First-principles data

r2SCAN+U run on Br₂Cl₆CsPu (P1̄, triclinic) finished: Bader partial charge averaged over Cs sites = 0.89 e, Bader partial charge averaged over Pu sites = 2.30 e, Bader partial charge averaged over Br sites = -0.03 e, Bader partial charge averaged over Cl sites = -0.52 e